DFT results

Ca1 Ge2 In2 (P-3m1) by r2SCAN+SOC (remark: doubtful: the k-mesh, or the interpolation on it, may be too coarse) -> density of states within about 0.4 eV of the Fermi energy 0.114 states/eV per atom